First-principles data

We ran r²SCAN with HSE06 band edges on a silicon-for-arsenic substitution in Ba₃(AsO₄)₂ (R-3m, #166) (remark: further charges may be stable) and found that its E_ZPL (electron capture, initial charge 0) is 4.71 eV, its Franck–Condon shift for electron capture at charge 0 is 1.11 eV, its average phonon energy ⟨ħω⟩ for electron trapping at a defect of charge 0 is 53 meV, its Huang–Rhys factor S (lower bound, electron capture, q = 0) is 21.1, its classical barrier for electron capture by multiphonon emission at a center of charge 0 is 2.92 eV and its Eem (radiative e⁻ capture, initial charge 0) is 3.60 eV.
When Ti₃BiN (Cmcm, #63) is calculated with r2SCAN, the electronic density of states at the Fermi level N(EF) is 0.72 per eV per atom.
We ran optB86b-vdW on 2H-BaNiO3 (P63/mmc) (+0.75% biaxial strain in the (10-10) plane) and found that its strain energy per atom is 0.740 meV atom⁻¹ and its average in-plane stress (σxx + σyy)/2 (tensile > 0) is 1.587 GPa.
We ran PBEsol + SOC on Zr₆PtSb₂ (P-62m, #189) and found that its superconducting transition temperature for μ* = 0.10 is 0.42 K and its superconducting transition temperature for μ* = 0.16 is 0.00 K.
We ran r2SCAN on Y₂PtZn₁₆ (R3m, #160) (remark: metallic, and in good metals electrons carry most of the heat) and found that its bulk modulus divided by modulus of rigidity is 1.94, its speed of longitudinal sound waves is 4.60 km/s, its shear-wave speed cs is 2.54 km/s, its Debye sound velocity vD is 2.83 km/s, its Debye temperature (ΘD) is 338 K and its minimal lattice thermal conductivity (k_min) is 0.87 W m-1 K-1.
We ran vdW-DF2 on Ag2CrGaO4 (C2/m) and found that its directionally averaged hole effective mass (harmonic mean) is 3.791 m0 and its largest local magnetic moment (spin contribution) is 2.674 μ_B.
When a LaMn₂Si₂(104) slab (I4/mmm, #139) is calculated with r2SCAN, the surface energy γ is 1.31 J/m2.
When PbWO₄I (C2/m, #12) is calculated with r²SCAN + SOC, the r2SCAN+SOC band gap is 1.18 eV.
When Sc₃PdAl₂ (P4/mmm, #123) is calculated with r2SCAN, the mean Bader charge on scandium atoms is 1.41 e, the mean Bader charge on palladium atoms is -1.77 e and the mean Bader charge on aluminum atoms is -1.23 e.
When a Ca/CdSe (0001) Schottky junction is calculated with r²SCAN with HSE06 band edges (remark: this method failed a lab check: a barrier's change between two contacts on one III–V crystal; this method failed a lab check: a barrier's change between two nitrides or other such compounds on Si or Ge), the electron injection barrier is -0.51 eV and the hole injection barrier is 1.92 eV.
We ran r2SCAN on La2CoSn (R3m) (+0.8% biaxial strain in the (11-20) plane) (remark: without LO-TO splitting) and found that its ω_max(Γ) is 182 1/cm.
We ran r2SCAN on La2Zn2N3 (C2/m) and found that its principal EFG component Vzz at the La site is -12.7 ×10²¹ V/m², its (Vxx − Vyy)/Vzz at the La site is 0.32, its La quadrupolar coupling constant CQ (absolute value) is 63.1 MHz, its frequency of the uppermost La NQR line is 13.4 MHz, its principal EFG component Vzz at the Zn site is 4.62 ×10²¹ V/m² and its (Vxx − Vyy)/Vzz at the Zn site is 0.08.